Computed values

| Formula | Space group | Theory | Remark | Result |
|---|---|---|---|---|
| Hf₃Zr₃GaBi₂ | No. 189 | r2SCAN meta-GGA | - | elastic shear modulus 58.1 GPa; Young's modulus 149 GPa; Poisson's ratio 0.28; ρ_calc 10.7 g/cm3; bulk modulus under hydrostatic loading 111 GPa; universal elastic anisotropy index 0.15 |
| Ta₂Cr | No. 139 | DFT (PBEsol) | without LO-TO splitting | highest Γ-point phonon frequency 234 cm-1 |
| CaSb₂F₁₂ | No. 2 | r2SCAN+rVV10 | - | stiffness matrix element C11 29.7 GPa; stiffness matrix element C12 8.7 GPa; stiffness matrix element C13 13.8 GPa; stiffness matrix element C22 35.4 GPa; stiffness matrix element C23 20.2 GPa; stiffness matrix element C33 38.6 GPa |
| BaCuZnGa₂ | No. 119 | r2SCAN meta-GGA | - | mean atoms-in-molecules (AIM) basin volume for Ba 25.8 Å^3; mean atoms-in-molecules (AIM) basin volume for Cu 18.3 Å^3; mean atoms-in-molecules (AIM) basin volume for Zn 18.3 Å^3; mean atoms-in-molecules (AIM) basin volume for Ga 21.9 Å^3 |